Simulation summary

tetragonal Rb3Li2GaMo4O16 in I-42d | DFT-r2SCAN | nearest neighbours (Mo–O) 1.73 Å | nearest neighbours (Ga–O) 1.83 Å | nearest neighbours (Li–O) 1.93 Å | nearest neighbours (Rb–O) 2.98 Å
Zr2NiPdCu2In2 in P-4m2 | DFT-r2SCAN | nearest neighbours (Zr–Cu) 2.74 Å | nearest neighbours (Zr–Ni) 2.74 Å | nearest neighbours (Cu–In) 2.75 Å | nearest neighbours (Ni–In) 2.75 Å | nearest neighbours (Pd–In) 2.80 Å